Within r²SCAN+rVV10, a film of R3̄m GeSb₂Te₄(0001) on Fm3̄m MgS(100) is found to have a work of separation of 0.32 J/m2, a shortest interatomic distance across the interface of 3.30 Å and an interface dipole potential of -0.08 eV. Fm-3m CrN(100) on Pm-3m RbMnF3(100) was studied in r²SCAN+rVV10, where its work of separation equals 1.88 J/m2, its shortest interatomic distance across the interface equals 2.07 Å and its interface dipole potential equals 1.05 eV. Within r²SCAN+rVV10, a film of Fm3̄m NiSi₂(110) on F4̄3m GaP(110) (remark: this method failed a lab check: work of separation) is found to have a work of separation of 1.57 J/m2. Within r²SCAN+rVV10, a film of Im3̄m W(110) on I4/mmm TiGa₃(001) is found to have a work of separation of 4.93 J/m2, a shortest interatomic distance across the interface of 2.59 Å and a Φ(W) − Φ(TiGa₃) of 0.679 eV. Within r²SCAN+rVV10, P4/nmm BiOI(001) on P4/nmm LaSF(001) is found to have a work of separation of 0.451 J/m2, a shortest interatomic distance across the interface of 3.55 Å and an interface dipole potential of -0.649 eV. Within r²SCAN+rVV10, TiTeSe₄ in bilayer form (remark: this method failed a lab check: work of separation) is found to have a work of separation of 0.292 J/m2. Within r²SCAN+rVV10, a film of Pnma Ni₃B(001) on I4₁/a SrMoO₄(101) (remark: this method failed a lab check: work of separation) is found to have a work of separation of 1.11 J/m2. a film of I4̄2d CuGaS₂(110) on Fm3̄m BaS(100) was studied in r²SCAN+rVV10, where its work of separation equals 0.556 J/m2, its shortest interatomic distance across the interface equals 2.29 Å and its interface dipole potential equals 1.98 eV. Within r²SCAN+rVV10, Pnma HfSi(001) on Fm-3m Yb(111) is found to have a work of separation of 2.41 J/m2 and a shortest interatomic distance across the interface of 2.98 Å. Within r²SCAN+rVV10, a film of Pmn2₁ WTe₂(001) on Pnma YF₃(010) (remark: this method failed a lab check: work of separation) is found to have a work of separation of 0.26 J/m2. Within r²SCAN+rVV10, a film of Im3̄m Nb(110) on Pnma Ca₂Sn(100) (remark: this method failed a lab check: work of separation) is found to have a work of separation of 1.50 J/m2. Within r²SCAN+rVV10, a film of Pnma MoO₃(100) on P4̄m2 HgCdTe₂(100) [zincblende (110)] is found to have a work of separation of 0.18 J/m2, a shortest interatomic distance across the interface of 2.91 Å and an interface dipole potential of 1.12 eV. a film of P6₃/mmc GaSe(0001) on P2₁ Te₂O₅(001) was studied in r²SCAN+rVV10, where its work of separation equals 0.18 J/m2, its shortest interatomic distance across the interface equals 2.86 Å and its interface dipole potential equals -0.01 eV. Within r²SCAN+rVV10, a film of Pnma YCuS₂(100) on P6₃mc ZnS(101̄0) [4H polytype] is found to have a work of separation of 0.59 J/m2, a shortest interatomic distance across the interface of 2.33 Å and an interface dipole potential of -0.03 eV. a film of R3m NiS(112̄0) on Cmce P(010) was studied in r²SCAN+rVV10 (remark: this method failed a lab check: work of separation), where its work of separation equals 0.391 J/m2. a film of Pm3̄m TmIn₃(100) on Fm3̄m GeTe(100) was studied in r²SCAN+rVV10 (remark: this method failed a lab check: work of separation), where its work of separation equals 1.21 J/m2. a film of P6̄m2 GaSe(0001) on Fm3̄m Na₂Te(111) was studied in r²SCAN+rVV10, where its work of separation equals 0.205 J/m2, its shortest interatomic distance across the interface equals 3.08 Å and its interface dipole potential equals 0.235 eV. a film of R3̄m NaTmS₂(101̄4) on P3̄m1 Ba₃MgNb₂O₉(011̄1) was studied in r²SCAN+rVV10, where its work of separation equals 1.55 J/m2, its shortest interatomic distance across the interface equals 2.39 Å and its interface dipole potential equals 0.540 eV. Within r²SCAN+rVV10, a film of P6₃/mmc WS₂(0001) on P4/ncc Sr₃SiO₅(110) is found to have a work of separation of 0.364 J/m2, a shortest interatomic distance across the interface of 2.91 Å and an interface dipole potential of 0.536 eV. Within r²SCAN+rVV10, a film of Pm3̄m CoAl(110) on P6̄2m CaP(101̄0) (remark: this method failed a lab check: work of separation) is found to have a work of separation of 2.20 J/m2. R-3m SnSb2Te4(0001) on Pnma MoO3(100) was studied in r²SCAN+rVV10, where its work of separation equals 0.278 J/m2, its shortest interatomic distance across the interface equals 3.20 Å and its interface dipole potential equals -1.48 eV. a film of P6₃/mmc SrIn₂P₂(0001) on I4/mmm SnF₄(001) was studied in r²SCAN+rVV10, where its work of separation equals 0.702 J/m2, its shortest interatomic distance across the interface equals 2.09 Å and its interface dipole potential equals -2.62 eV. a film of F4̄3m ZnS(100) on Amm2 BaTiO₃(010) was studied in r²SCAN+rVV10, where its work of separation equals 1.42 J/m2, its shortest interatomic distance across the interface equals 1.96 Å and its interface dipole potential equals 2.69 eV. Within r²SCAN+rVV10, a film of P4₂/mnm ZnF₂(110) on F4̄3m GaP(110) is found to have a work of separation of 1.00 J/m2, a shortest interatomic distance across the interface of 1.88 Å and an interface dipole potential of 0.647 eV.